Computed values

Formula & Space group & Case & Functional & Result \\
\hline
tetragonal PuB$_4$ & P4/mbm, #127 & - & DFT (r2SCAN) & absolute value of the spin moment μ$_S$ at the Pu site (SOC included) 4.25 μ_B \\
trigonal AcF$_2$I & P-3m1, #164 & -2.4% uniaxial deformation along [1-100] & r²SCAN+D3(BJ) & lowest optical phonon frequency at Γ (imaginary shown as negative) 33.74 cm-1 \\